Calculated properties

PbS [P21/m, No. 11]; DFT (r2SCAN); unit cell volume: 827.4 Å³; number of formula units Z: 10; volume per atom: 41.37 Å³
NbNi5 [P-62m, No. 189]; OFR2; cell volume V (Z = 1): 68.47 Å³; volume per atom: 11.41 Å³